Simulation summary

| crystal | space group | case | theory | remark | result |
|---|---|---|---|---|---|
| TiFeRuAl | F-43m | - | r²SCAN | - | slope of ln(magnetic moment) vs. ln(volume) 2.82; hydrostatic bulk modulus 181 GPa |
| RbMgMoCl6 (rubidium magnesium molybdenum chloride) | P312 | - | r²SCAN+U+rVV10 | - | valence band edge splitting ΔEv between spin channels 1.01 eV; opposite-spin conduction band edge above the CBM 0.37 eV |
| FeCo2Ni | P4/mmm | - | r²SCAN | - | PDOS(EF) of iron 3d orbitals per eV per atom of Fe 0.39; PDOS(EF) of cobalt 3d orbitals per eV per atom of Co 0.76; PDOS(EF) of nickel 3d orbitals per eV per atom of Ni 0.54 |
| Ti20S21 (titanium sulfide) | Pmm2 | - | r²SCAN+rVV10 | - | energy barrier for interlayer sliding 12.07 meV/Å²; sliding barrier ΔE_slide (larger value if there are two inequivalent gaps) 12.07 meV/Å² |
| HfTiS4 (hafnium titanium sulfide) | C2/m | at 300 K | r²SCAN+rVV10 | - | median vg (heat carriers, highest-κ direction) 2.8 km/s; median relaxation time of heat-carrying phonons along the highest-κ direction 9.6 ps |
| LaRhCuSi2 (lanthanum rhodium copper silicide) | I-4m2 | - | r²SCAN | - | density of states at the Fermi level 0.65 per eV per atom |
| henmilite (Ca2CuB2O12H12) | P-1 | - | r²SCAN | - | net magnetization 0.00 Bohr magnetons per atom |
| MgSc2I6 (magnesium scandium iodide) | C2/m | - | r²SCAN+rVV10 | - | me* along b 0.61 m0 |
| Ag2Te2S | C2/m | - | r²SCAN+rVV10 | - | PDOS(EF) of silver 4d orbitals per eV per atom of Ag 0.12; PDOS(EF) of tellurium 5s orbitals per eV per atom of Te 0.013; PDOS(EF) of tellurium 5p orbitals per eV per atom of Te 0.58; PDOS(EF) of sulfur 3p orbitals per eV per atom of S 0.37 |
| C12H11Br2CuN3 | P21 | - | HSE06 | - | calculated E_gap 2.71 eV |
| Zn2HfSnO6 (zinc hafnium tin oxide) | R3 | 1 + 1 superlattice | optB86b-vdW+U | - | calculated E_gap 3.04 eV |
| MgInZr8Cu2 intermetallic | I4/mmm | - | LDA | - | DOS near EF (about ±0.4 eV) 0.812 states/eV per atom |
| ZnTe | - | Ta migration by the interstitial mechanism, zinc-blende, charge +2, unpaired electrons: 3 | r²SCAN | The search reached its limit of time before it had tried every likely hop, so a lower path is likelier than usual; If the spin changes on the way, to 1 unpaired electrons, the barrier in r2SCAN could be as low as 1.74 eV; this method missed its lab check | barrier to long-range migration in 3D 1.87 eV |
| Al2V4CN | P-3m1 | (01-11)-oriented surface | r²SCAN | - | γ_surf 2.35 J/m² |
| Y5GaS4 (yttrium gallium sulfide) | I4/m | - | r²SCAN | - | EF-referenced center of mass of the occupied S 3p partial DOS -5.22 eV |
| Nb4Mn | I4/m | on the lattice of V4Mn | BEEF-vdW | - | DOS near EF (about ±0.2 eV) 0.631 states/eV per atom |
| Be2PN3 | Cmc21 | - | r²SCAN | - | net magnetization 0.00 Bohr magnetons per atom |
| Na8GeAs4 | Fd-3m | O on the As site, in the growth that favours it most | r²SCAN with HSE06 band edges | - | formation energy for EF in the middle of the band gap 1.12 eV |
| Ti2C (titanium carbide) | Pnma | - | r²SCAN | - | Bader partial charge averaged over Ti sites 1.15 e; Bader partial charge averaged over C sites -2.31 e |
| LaAgAs2 (lanthanum silver arsenide) | Pbcm | (010)-oriented surface, half a plane of Ag termination above 2 As | r²SCAN | - | vacuum work function 4.01 eV |
| YOBr/BiITe bilayer | - | - | HSE06 with r²SCAN's spin-orbit shift | - | calculated band gap of BiITe 1.17 eV; calculated band gap of YOBr 5.89 eV |
| rhombohedral BiFeO3(11-20)/rhombohedral BaTiO3(11-20) stack | - | - | r²SCAN+rVV10 | - | shortest nearest-neighbour distance across the interface 1.96 Å |
| MgPdPt2O6 (magnesium palladium platinum oxide) | Cmmm | O-site vacancy, site 8p at 0.21 0.37 0 | DD-RSH-CAM | - | (0/−1) thermodynamic transition level above the valence band edge 1.32 eV; (0/−1) thermodynamic transition level below the conduction band edge 1.32 eV; (−1/−2) thermodynamic transition level above the valence band edge 2.20 eV; (−1/−2) thermodynamic transition level below the conduction band edge 0.44 eV |
| PrCo2P2 (praseodymium cobalt phosphide) | I4/mmm | - | r²SCAN | - | total mag. moment w/o 4f contribution 1.71 μB per formula unit; non-4f contribution to the magnetisation 0.26 T; degree of spin polarisation at the Fermi energy in per cent (4f moments omitted) 10 |
| AgCu intermetallic | R-3m | - | GGA-PBEsol | - | DOS near EF (about ±0.2 eV) 0.286 states/eV per atom; mean Fermi speed 12.16 10⁵ m/s |
| CuSc5Se6S2 | R3m | - | mBEEF | doubtful: it includes the strain energy of another functional's geometry | formation energy from the elements -1.70 eV per atom |
| AlZnPSe | R3m | conduction-band electrons | r²SCAN with spin–orbit coupling | - | (PF/τ)_max (600 K, abs(S) ≥ 100 μV/K) 28 ×10¹⁰ W/(m K² s) |
| La4Te3SeS3 | C2 | on the lattice of Y4Te3SeS3 | HSE06 | - | calculated Eg (direct) 2.241 eV |
| NbMnNi6 intermetallic | P4/mmm | - | r²SCAN | - | Vzz at the Nb nucleus 0.53 ×10²¹ V/m²; asymmetry parameter η of the Nb EFG tensor 0.00; Nb NQCC (absolute value) 4.10 MHz; frequency of the uppermost Nb NQR line 0.683 MHz; Vzz at the Mn nucleus 0.18 ×10²¹ V/m²; asymmetry parameter η of the Mn EFG tensor 0.00 |
| TlAgCuBr3 (thallium silver copper bromide) | P21/m | - | HSE06 | - | calculated minimum direct band gap 3.20 eV; calculated SOC-corrected band gap 3.05 eV; calculated SOC-corrected minimum direct gap 3.07 eV |
| hexagonal Dy(10-10)/HfO2(010) [Pbca] stack | - | - | r²SCAN+rVV10 | - | shortest nearest-neighbour distance across the interface 2.21 Å; interface dipole -0.41 eV |
| B2 CdTm | - | - | r²SCAN | - | modulus of rigidity 34 GPa; Young's modulus E 86 GPa |